Computed values

r2SCAN gives Cd2Ge2AsP3 (C2) a Frohlich parameter (hole) of 0.15 and a Fröhlich coupling constant αe of 0.086. r2SCAN gives ε-indium monoselenide a Frohlich parameter (hole) of 0.57 and a Fröhlich coupling constant αe of 0.28.